- ZrNiCuAl [P6₃mc, no. 186]: HISS cell volume V (Z = 2) 118.5 Å³
- Li₂MoO₄ [Fd-3m, no. 227]: PET-OMAD-S (machine-learned potential) cell volume V 591.2 Å³, number of atoms in the cell 56, volume per atom 10.56 Å³
- ThBiTe [P4/nmm]: PET-OMat-S (machine-learned potential) cell volume V (6 atoms) 189.2 Å³
- Al₄As₃Sb [R3m, no. 160]: DFT (r2SCAN) cell volume V (hexagonal axes) 586.9 Å³, number of formula units Z 3
- Cs₂ZrGe₃O₉ [P6₃/m, no. 176]: DFT (r2SCAN) cell volume V 505.2 Å³, number of atoms in the cell 30, volume per atom 16.84 Å³
- C₂₈H₂₀F₄N₆ [P2₁/m, no. 11]: rVV10 cell volume V 1163 Å³, number of atoms in the cell 116, volume per atom 10.02 Å³
- Ba₂LuWO₆ [Fm-3m, no. 225]: DFT (r2SCAN) cell volume V 580.8 Å³, number of atoms in the cell 40, volume per atom 14.52 Å³
- BaMg₄Ga₄ [P4₂/nmc, no. 137]: DFT (r2SCAN) cell volume V (18 atoms) 421.4 Å³, volume per atom 23.41 Å³
- ordered In₀.₅Al₀.₅Te [I4/mcm, no. 140]: r²SCAN+rVV10 cell volume V (16 atoms) 484.8 Å³, volume per atom 30.30 Å³
- rock-salt ScAs: SevenNet-l3i5 (machine-learned potential) cell volume V 165.3 Å³, number of formula units Z 4
- anatase-type ZrO₂: DFT (LDA) cell volume V 166.6 Å³, number of formula units Z 4
- Fe₂Co₃Ag₃ [P4mm, no. 99]: DFT-PBE cell volume V 111.2 Å³, number of formula units Z 1, volume per atom 13.91 Å³